Computed values

When Al on Zr's site in ZrGeO4 [I41/a] (in the growth that favours it most) is calculated with r2SCAN with HSE06 band edges (remark: further charges may be stable), the formation energy with Fermi level in mid gap is 1.80 eV.

We ran r2SCAN with HSE06 band edges on interstitial H in RbHfF5 [Cmce] (in the growth that favours it most) and found that its formation energy with Fermi level in mid gap is 1.11 eV.